DFT results

| compound | space group | functional | ω_LO,max [cm⁻¹] |
|---|---|---|---|
| AgZnVO4 | I-4 | r²SCAN | 897 |
| BaFe4O7 | P63/m | r²SCAN+U and HSE06 | 811 |
| Pr4O4(PO4)Cl | Pmn21 | r²SCAN | 1075 |
| PdF4 | Fdd2 | r²SCAN | 687 |
| ordered Cd0.5Zn0.5O | P-4m2 | r²SCAN | 500 |
| Eu3AuO6 | P-1 | PBEsol+U | 662 |
| La5AgS8 | I-4 | r²SCAN | 300 |
| Sr3Al2MoO9 | P-3m1 | r²SCAN | 828 |
| InS | P-6m2 | r²SCAN and r²SCAN+rVV10 | 316 |
| Sr2ScAlS5 | Cmc21 | r²SCAN | 522 |
| Ba7Mn(BO3)6 | R-3 | r²SCAN+U and HSE06 | 1336 |
| AlVO4 | P2/c | r²SCAN | 871 |
| BaPdF4 | I4/mcm | r²SCAN | 557 |
| Sr2ZnHfS5 | Cmc21 | r²SCAN | 362 |
| Sr3MgPdO6 | R-3c | r²SCAN | 650 |
| H-type La2Si2O7 | P-1 | r²SCAN | 1054 |